Formula, Space group, Theory, Result
ZrTaHf2, Fm-3m, PBEsol, unit cell volume 324.9 Å³; number of atoms in the cell 16
delta′-Ti2N, -, PBEsol, unit cell volume (12 atoms) 148.1 Å³
bcc Ba, -, revTPSS, unit cell volume (2 atoms) 123.0 Å³; volume per atom 61.50 Å³
hexagonal CdS, P6_3/mmc, PET-OMat-S (machine-learned potential), unit cell volume (Z = 2) 84.74 Å³